Calculated properties

orthorhombic Sc<sub>5</sub>Se<sub>4</sub>S in #71 was studied in r2SCAN meta-GGA, where its unit cell volume equals 396.4 Å³ and its number of formula units Z equals 2. Within DFT-LDA, monoclinic SnGeS<sub>2</sub>Se<sub>2</sub> in #12 is found to have a unit cell volume of 262.4 Å³ and a number of formula units Z of 2. monoclinic Se<sub>8</sub>S in #5 was studied in r2SCAN meta-GGA, where its unit cell volume (18 atoms) equals 523.1 Å³. Within r2SCAN meta-GGA, monoclinic Sr<sub>13</sub>Al<sub>6</sub>Si<sub>8</sub>O in #12 is found to have a unit cell volume of 1583 Å³ and a number of formula units Z of 2. Within DFT (PBEsol), rhombohedral ScGa<sub>2</sub>AlO<sub>6</sub> in #148 is found to have a unit cell volume (hexagonal axes, 30 atoms) of 307.3 Å³ and a volume per atom of 10.24 Å³. YbRuSe3 in Pnma was studied in r2SCAN meta-GGA, where its unit cell volume equals 414.8 Å³, its number of formula units Z equals 4 and its volume per atom equals 20.74 Å³. Within r2SCAN meta-GGA, Ge2As2S2Te3 in Cm is found to have a unit cell volume (18 atoms) of 497.1 Å³ and a volume per atom of 27.62 Å³. Within DFT (PBE), monoclinic niobium diarsenide in #12 is found to have a unit cell volume (Z = 4) of 220.5 Å³ and a volume per atom of 18.37 Å³. tetragonal MgZnO<sub>2</sub> in #123 was studied in SevenNet-l3i5 (machine-learned potential), where its unit cell volume equals 39.78 Å³ and its number of formula units Z equals 1. trigonal HfSSe in #156 was studied in SevenNet-0+D3(BJ) (machine-learned potential), where its unit cell volume equals 67.44 Å³ and its number of formula units Z equals 1. Within PET-OMAD-S (machine-learned potential), monoclinic BaSrPd<sub>4</sub>As<sub>4</sub> in #12 is found to have a unit cell volume of 401.7 Å³, a number of formula units Z of 2 and a volume per atom of 20.09 Å³. Within DFT (PBE), cubic K2TeCl6 in Fm-3m is found to have a unit cell volume (36 atoms) of 1123 Å³ and a volume per atom of 31.18 Å³. tetragonal Cu<sub>2</sub>SnSiP<sub>4</sub> in #82 was studied in r2SCAN meta-GGA, where its unit cell volume equals 309.0 Å³ and its number of formula units Z equals 2. Hf2PdSi2 in Immm was studied in r2SCAN meta-GGA, where its unit cell volume (Z = 2) equals 164.8 Å³ and its volume per atom equals 16.48 Å³. Within r2SCAN+rVV10, Cs2TlAgCl6 in #225 is found to have a unit cell volume (40 atoms) of 1162 Å³. RaBa3N in Cmcm was studied in r2SCAN meta-GGA, where its unit cell volume (Z = 4) equals 1087 Å³. Within r2SCAN meta-GGA, tetragonal Cu<sub>3</sub>TaO<sub>4</sub> in #121 is found to have a unit cell volume (Z = 2) of 199.2 Å³. Within DFT (PBEsol), cubic Ba<sub>2</sub>ReNiO<sub>6</sub> in #225 is found to have a unit cell volume of 512.8 Å³ and a number of formula units Z of 4. Within GFN1-xTB (tight binding), monoclinic ordered In<sub>0.25</sub>Ga<sub>0.75</sub>N in #6 is found to have a unit cell volume of 111.1 Å³ and a number of atoms in the cell of 8. tetragonal ThRuC<sub>2</sub> in #76 was studied in r2SCAN meta-GGA, where its unit cell volume (Z = 4) equals 233.8 Å³ and its volume per atom equals 14.61 Å³. tetragonal MgHfZr in #129 was studied in r2SCAN meta-GGA, where its unit cell volume (6 atoms) equals 135.6 Å³. Within r2SCAN+D4, copper(I) bromide-IV is found to have a unit cell volume of 86.48 Å³ and a number of formula units Z of 2. Within r2SCANh, NaBa2Cu3S5 in C2/m is found to have a unit cell volume of 940.3 Å³, a number of atoms in the cell of 44 and a volume per atom of 21.37 Å³. Within DFT (PBEsol), ZrTaGe2Si2 in C2 is found to have a unit cell volume (Z = 2) of 190.9 Å³.